scandium monoselenide (P-6m2) / GGA-PBEsol / volume of the conventional unit cell (Z = 1): 39.76 Å³
Pt2Si3 (P63/mmc) / AM05 / volume of the conventional unit cell: 157.1 Å³ / number of formula units Z: 2
RhCoPt2 (C2/m) / GGA-PBE / volume of the conventional unit cell (Z = 2): 114.8 Å³ / volume per atom: 14.35 Å³
Zr4TaS10 (C2/m) / r2SCAN+D3(BJ) / volume of the conventional unit cell (30 atoms): 658.3 Å³
WRuNi2 (P4/mmm) / MS-B86bl / volume of the conventional unit cell: 49.85 Å³ / number of atoms in the cell: 4
pyrite-type platinum diarsenide / HSE06 / volume of the conventional unit cell: 213.8 Å³ / number of atoms in the cell: 12 / volume per atom: 17.82 Å³
InAuSb2 (R3m) / GGA-PBE / volume of the conventional unit cell (hexagonal axes, Z = 3): 396.4 Å³ / volume per atom: 33.03 Å³
cubic Ta2N3 / r²SCAN / volume of the conventional unit cell (80 atoms): 928.8 Å³
In5AlN6 (P-4m2) / SCAN / volume of the conventional unit cell (Z = 1): 174.8 Å³
Pb2ZnO2Br2 (C2/m) / r2SCAN+rVV10 / volume of the conventional unit cell (14 atoms): 297.2 Å³
Mn2Al3 (P4132) / r²SCAN / volume of the conventional unit cell: 279.4 Å³ / number of formula units Z: 4
LaBiAl2O6 (P42/mcm) / GGA-PBEsol / volume of the conventional unit cell: 214.7 Å³ / number of atoms in the cell: 20 / volume per atom: 10.73 Å³